monoclinic Ac<sub>2</sub>YCs<sub>3</sub>S<sub>6</sub> [#12] was studied in r2SCAN+rVV10, where its Y–S nearest-neighbor distance equals 2.80 Å, its Ac–S nearest-neighbor distance equals 2.99 Å and its Cs–S nearest-neighbor distance equals 3.48 Å. Within HSE, aluminum-site scandium in a-Zr<sub>18.18</sub>Al<sub>18.18</sub>O<sub>63.64</sub> (remark: this method failed its lab check; a learned potential made the glass; the carrier often lies away from the defect) is found to have a σ[ε(+1/0)] over sites, level referenced to the VBM of 0.17 eV and a σ[ε(0/-1)] over sites, level referenced to the VBM of 0.18 eV. monoclinic AlSeO<sub>4</sub>F [#15] was studied in r²SCAN, where its EFG tensor eigenvalue V<sub>zz</sub> for F equals 11.7 ×10²¹ V/m² and its quadrupole asymmetry parameter for fluorine equals 0.13. orthorhombic ClO<sub>2</sub>GeF<sub>5</sub> [#20] was studied in r2SCAN+rVV10, where its band gap pressure coefficient equals 87.9 meV/GPa, its calculated volume deformation potential of the band gap a<sub>V</sub> equals -2.80 eV, its calculated slope of the minimum direct gap vs. ln(V/V<sub>0</sub>) equals -2.56 eV and its bulk modulus B equals 31.8 GPa. Within PET-OMat-S (machine-learned potential), tetragonal Al<sub>3</sub>CuCo [#107] (remark: doubtful: it relaxed to a cell whose proportions differ from the given one's by over 8%) is found to have a formation energy of -0.29 eV per atom. monoclinic Au<sub>7</sub>Cu<sub>5</sub> [#12] was studied in r²SCAN, where its volume-normalised absorption cross-section of a small spherical particle in water over 400–700 nm equals 29 μm²/μm³ and its volume-normalised absorption cross-section of a small spherical particle in water over 700–1350 nm equals 1.8 μm²/μm³. Within r2SCAN+rVV10, monoclinic ordered Na<sub>0.5</sub>Li<sub>0.5</sub>ZnCl<sub>3</sub> [#15] is found to have an electron effective mass of 0.49 mₑ. Within HSE06 + spin-orbit coupling, holes in Zn5SeS4 [I-4m2] is found to have a peak relaxation-time-normalized power factor at 300 K of 9.3 ×10¹⁰ W/(m K² s), a peak relaxation-time-normalized power factor at 600 K of 30 ×10¹⁰ W/(m K² s) and a peak relaxation-time-normalized power factor at 900 K of 52 ×10¹⁰ W/(m K² s). Within r2SCAN+rVV10, monoclinic V<sub>5</sub>KTe<sub>8</sub> [#12] is found to have an EFG tensor eigenvalue V<sub>zz</sub> for K of 1.16 ×10²¹ V/m², a quadrupole asymmetry parameter for potassium of 0.14, a magnitude of C<sub>Q</sub>(K) of 1.70 MHz and a highest pure quadrupole resonance frequency of potassium of 0.851 MHz. Within r2SCAN+rVV10 shifted to the HSE06 gap, Rb2SnBr3Cl [Immm] is found to have a refractive index along the a axis at 589 nm of 2.19, an index of refraction along b at a wavelength of 589 nm of 2.24 and an index of refraction for c-polarized light (589 nm) of 1.98. Within r²SCAN, tetragonal Ni<sub>4</sub>Fe [#87] is found to have a C<sub>11</sub> of 319 GPa, a C<sub>12</sub> of 142 GPa, a C<sub>13</sub> of 173 GPa, a C<sub>33</sub> of 280 GPa, a C<sub>44</sub> of 138 GPa and a C<sub>66</sub> of 95.1 GPa. Within r²SCAN, intermetallic Ti2CrIr [P4/mmm] is found to have an optical reflectivity R at 450 nm of 57 %, an optical reflectivity R at 550 nm of 55 %, an optical reflectivity R at 633 nm of 58 % and an optical reflectivity R at 650 nm of 58 %. Within r²SCAN, In5NSb4 [Cmmm] is found to have an electronic density of states near the Fermi level (within about 0.2 eV) of 0.436 states/eV per atom. tetragonal SnMg<sub>7</sub> [#139] was studied in r²SCAN, where its mean Bader atomic volume of magnesium equals 17.6 Å³ and its mean Bader atomic volume of tin equals 56.8 Å³. Within r²SCAN, tetragonal Ru<sub>2</sub>CuO<sub>6</sub> (100) [#136] (outermost layer 3 O, subsurface CuRu<sub>2</sub>) is found to have a WF of 6.50 eV. orthorhombic GaNd<sub>3</sub>O<sub>6</sub> [#36] was studied in r²SCAN, where its G equals 56.2 GPa, its tensile modulus equals 148 GPa, its Poisson's coefficient ν equals 0.32, its D<sub>calc</sub> equals 6.65 g/cm3, its bulk modulus B equals 136 GPa and its universal elastic anisotropy index equals 0.26. Within r²SCAN, ZrIrGa [P-62m] is found to have a G of 62.2 GPa, a tensile modulus of 167 GPa, a Poisson's coefficient ν of 0.34, a D<sub>calc</sub> of 11.4 g/cm3, a bulk modulus B of 175 GPa and a universal elastic anisotropy index of 1.6. Within r²SCAN, tetragonal SnCrGaO<sub>6</sub> [#102] is found to have an energy above the convex hull of 123 meV per atom, a cohesive energy of 4.78 eV per atom, a D<sub>calc</sub> of 5.97 g/cm3 and a SOC-corrected formation energy of -1.821 eV per atom. TiSnS3 [Pnma] was studied in r2SCAN + spin-orbit coupling (remark: The undoped crystal's own electrons and holes change the coefficient by 10 μV/K or more up to 10¹⁹ per cm³ at 600 K and up to 10²⁰ at 900 K, and the second set's often at heavier doping and lower temperature too. Those values hang on the gap, and on giving electrons and holes the same relaxation time. r2SCAN usually makes a gap too narrow. HSE06 gives these bands a gap of 0.82 eV), where its undoped c-axis Seebeck coefficient at 300 K equals 627 μV/K, its undoped c-axis Seebeck coefficient at 600 K equals 394 μV/K and its undoped c-axis Seebeck coefficient at 900 K equals 296 μV/K. Rb2TeO3 [C2/m] was studied in HSE06, of the electrons alone, at long wavelengths, where its birefringence magnitude equals 0.040 and its refraction index equals 1.590. Within r²SCAN, orthorhombic CrWV<sub>2</sub> [#71] is found to have a V 3d electron count per atom (filled states) of 3.9, a centre of gravity of the occupied V 3d states with respect to the Fermi energy of -1.53 eV, a W 5d electron count per atom (filled states) of 5.0, a centre of gravity of the occupied W 5d states with respect to the Fermi energy of -2.45 eV, a Cr 3d electron count per atom (filled states) of 5.2 and a centre of gravity of the occupied Cr 3d states with respect to the Fermi energy of -1.69 eV. A slab cut parallel to the (10-10) plane of Ga<sub>2</sub>VZr<sub>6</sub> (with a thickness of about 13 Å, orientation given in the ordered crystal's own axes) was studied in HSE, where its electronic density of states near the Fermi level (within about 0.2 eV) equals 0.746 states/eV per atom. Within r²SCAN, cubic SiAs<sub>4</sub>Se<sub>8</sub> [#216] (remark: signs depend on the cell's orientation) is found to have a SHG coefficient d<sub>14</sub> of -24.0 pm/V. Within r²SCAN, tetragonal Ir<sub>5</sub>Ru<sub>3</sub> (112) [#119] is found to have a WF of 4.93 eV. Within r2SCAN+rVV10, monoclinic ZnTlAsSe<sub>3</sub> [#11] is found to have an energy above the convex hull of 51 meV per atom, a cohesive energy of 2.95 eV per atom, a D<sub>calc</sub> of 6.25 g/cm3 and a SOC-corrected formation energy of -0.390 eV per atom. Within r2SCAN+rVV10 with HSE06 band edges, R-3m YOF(0001) covered by Pm-3m LaB<sub>6</sub>(111) (remark: this method failed a lab check: a barrier's change between two metals on one substrate) is found to have an n-type Schottky barrier of 2.31 eV and a p-type Schottky barrier of 4.35 eV. trigonal NiEuIO<sub>6</sub> [#149] was studied in r²SCAN, where its electronic DOS at the Fermi energy equals 0.35 per eV per atom. tetragonal Sn<sub>5</sub>MnCo<sub>4</sub>Cu<sub>10</sub>S<sub>20</sub> [#82] was studied in r²SCAN, where its EFG tensor eigenvalue V<sub>zz</sub> for Mn equals -0.88 ×10²¹ V/m², its quadrupole asymmetry parameter for manganese equals 0.00, its magnitude of C<sub>Q</sub>(Mn) equals 7.02 MHz and its highest pure quadrupole resonance frequency of manganese equals 2.11 MHz. manganese(II) metasilicate clinopyroxene was studied in vdW-DF3-opt2, where its G (polycrystalline average) equals 40.3 GPa, its tensile modulus (isotropic) equals 104 GPa, its effective isotropic Poisson ratio equals 0.294, its elastic constant C<sub>11</sub> equals 129 GPa, its elastic constant C<sub>12</sub> equals 55.1 GPa and its elastic constant C<sub>13</sub> equals 59.2 GPa. Within r²SCAN, VO [I-4m2] is found to have a calculated E<sub>g</sub> of 0.00 eV. cubic nickel (Ni) [#225] was studied in r²SCAN, where its net magnetization equals 0.69 μB/atom. In the lab, it shows a saturation moment per atom of 0.616 μB (near 0 K). C20H22N4O6S2 [P-1] was studied in r2SCAN+rVV10, where its energy above the convex hull equals 259 meV per atom, its cohesive energy equals 4.80 eV per atom and its D<sub>calc</sub> equals 1.50 g/cm3.